Computed values

| Crystal | Space group | Case | Functional | Remark | Result |
|---|---|---|---|---|---|
| Al2Co3Y | P6/mmm, no. 191 | - | r2SCAN meta-GGA | - | average Bader volume per Y atom 15.1 Å³; average Bader volume per Co atom 19.4 Å³; average Bader volume per Al atom 7.7 Å³ |
| CdHgS4Zn2 | I-42m, no. 121 | +1% [001] uniaxial strain | HSE06 hybrid DFT | - | volume per atom 22.7 Å3/atom |
| GaIr3Zr2 | P63/mmc, no. 194 | - | r2SCAN meta-GGA | - | electric field gradient V_zz at Zr 1.39 ×10²¹ V/m²; EFG asymmetry parameter η at the Zr site 0.00; Zr quadrupolar coupling constant C_Q (absolute value) 5.92 MHz; highest-frequency Zr NQR line 1.78 MHz; electric field gradient V_zz at Ga -7.42 ×10²¹ V/m²; EFG asymmetry parameter η at the Ga site 0.00 |
| GeNb2Ta | I-4, no. 82 | - | r2SCAN meta-GGA | - | computed bandgap 0.00 eV |
| Sr2MgHfS5 | Cmc21 | - | r2SCAN meta-GGA | - | ΔE_hull 41 meV/atom; cohesion energy 4.98 eV per atom; ρ_calc 4.20 g/cm3; E_form (SOC) -2.044 eV per atom |
| B4CaFe4 | P42/n, no. 86 | - | r2SCAN meta-GGA | - | electric field gradient V_zz at Ca 5.25 ×10²¹ V/m²; EFG asymmetry parameter η at the Ca site 0.00; Ca quadrupolar coupling constant C_Q (absolute value) 5.18 MHz; highest-frequency Ca NQR line 1.11 MHz; electric field gradient V_zz at Fe -6.64 ×10²¹ V/m²; EFG asymmetry parameter η at the Fe site 0.69 |
| F6HfNi(210) surface | Fm-3m, no. 225 | terminated by F (out of NiHfF4) over half a plane of F, NiHfF3 (out of NiHfF4) and 2 F | r2SCAN+U | - | surface energy σ 0.65 J/m² |
| CuHf2LaN4 | Cmcm, no. 63 | 300 K | r2SCAN meta-GGA | - | cubic-to-harmonic force ratio in percent at classical thermal displacements 13; Γ_4ph as a percentage of Γ_total for heat-carrying phonons 11; percentage contribution of tunneling to thermal conductivity 7 |
| BaCu2S3SeSn | P1, no. 1 | - | r2SCAN+rVV10 | - | bulk modulus divided by modulus of rigidity 2.17; longitudinal sound velocity v_L 3.75 km s⁻¹; transverse sound velocity 2.01 km s⁻¹; average speed of sound 2.24 km s⁻¹; Debye temp. 231 K; minimum lattice thermal conductivity κ_min 0.52 W/m-K |
| BiPt2Te3 | P-3m1, no. 164 | - | HSE06 hybrid DFT | - | computed band gap with SOC 0.00 eV |
| CLa8O26Si5Sr2 | P1, no. 1 | - | r2SCAN meta-GGA | - | magnetization M 0.00 μ_B/atom |
| NbPdSn | P63/mmc, no. 194 | - | r2SCAN meta-GGA | - | D(E_F) 0.85 per eV per atom |
| Ca2Pt3O8 | R-3m | Pt on Ca's site | r2SCAN with HSE06 band edges | further charges may be stable | unpaired electron count at charge 0 0.00; unpaired electron count at charge -2 2 |
| AgAsPd5 | P4/mmm, no. 123 | - | r2SCAN meta-GGA | - | ΔE_f -0.25 eV per atom |
| 4H-CSi | - | Si vacancy | r2SCAN meta-GGA | v_Si(+1) can rearrange into a lower defect; v_Si can rearrange into a lower defect; at or just beyond a band edge in HSE06 | trap level E_t − E_v (+1/0) -0.17 eV |
| orthorhombic MoO3(100) covered by hexagonal Lu(10-10) | - | - | r2SCAN+rVV10 | this method failed a lab check: work of separation | W_sep 6.19 J/m² |